Computed values

DD-RSH-CAM run on Re6Se7I4 (R3c), Se vacancy, site 18b at 0.07 0.37 0.17 finished: transition level ε(+1/0) measured from the VBM = 0.52 eV, transition level ε(+1/0) measured down from the CBM = 2.36 eV, transition level ε(0/-1) measured from the VBM = 2.42 eV, transition level ε(0/-1) measured down from the CBM = 0.46 eV
HSE06 run on Ba3 K1 O10 Sn2 Ta1 (I4mm, no. 107) finished: calculated band gap E_g = 2.81 eV
r2SCAN run on Ir3 Mg2 Zn3 (Amm2, no. 38) finished: ε_2 at 3 eV excluding the intraband (Drude) term = 7.5, ε_2 at 5 eV excluding the intraband (Drude) term = 9.6
r2SCAN+rVV10 run on Fm-3m Cu(111) on P63mc CdSe(0001)A, fit 2 (remark: this method failed a lab check: work of separation) finished: work of separation (WoS) = 1.00 J/m²
r2SCAN+U run on Ni1 O4 Ti1 Zn1 (Imma, no. 74) finished: K_0 = 182 GPa
r2SCAN run on Ca2 Ir1 Rh3 (P63/mmc, no. 194) finished: ⟨V_Bader⟩(Ca) = 12.4 Å³, ⟨V_Bader⟩(Rh) = 19.5 Å³, ⟨V_Bader⟩(Ir) = 22.1 Å³
r2SCAN+rVV10 run on Ce1 La2 Rb3 Te6 (C2/m, no. 12) finished: spontaneous magnetization = 0.024 T
r2SCAN+rVV10 run on Ag1 Cu1 In2 Te4 (I-42m, no. 121) finished: rms atomic displacement of silver per Cartesian direction at 298 K = 0.169 Å, rms atomic displacement of copper per Cartesian direction at 298 K = 0.146 Å, rms atomic displacement of indium per Cartesian direction at 298 K = 0.126 Å, rms atomic displacement of tellurium per Cartesian direction at 298 K = 0.122 Å
r2SCAN run on Hf2IrAl5 (C2/m) finished: mean distance between the hafnium site and the 12 closest atoms = 2.877 Å
r2SCAN with spin–orbit coupling run on RbAuI3 (C2/m), holes (remark: The undoped crystal's own electrons and holes change the coefficient by 10 μV/K or more up to 10¹⁹ per cm³ at 600 K and up to 10²⁰ at 900 K, and the second set's often at heavier doping and lower temperature too. Those values, of which some even have their sign reversed, hang on the gap, and on giving electrons and holes the same relaxation time. r2SCAN usually makes a gap too narrow. HSE06 gives these bands a gap of 0.79 eV) finished: thermoelectric power at 600 K and a carrier density of 1e+18 cm⁻³ = 87 μV/K, thermoelectric power at 600 K and a carrier density of 1e+19 cm⁻³ = 412 μV/K, thermoelectric power at 600 K and a carrier density of 1e+20 cm⁻³ = 238 μV/K, thermoelectric power at 600 K and a carrier density of 1e+21 cm⁻³ = 69 μV/K
HSE06 run on CuNb2S5O (P1), +1.5% uniaxial strain along [010] finished: calculated band gap E_g = 0.00 eV
r2SCAN run on Fr3 O4 Pt1 (I4/mmm, no. 139) finished: V_zz(O) = -8.78 ×10²¹ V/m², oxygen electric field gradient (EFG) asymmetry parameter = 0.05, abs(C_Q) for O = 5.43 MHz, O NQR frequency ν_NQR (highest line) = 1.63 MHz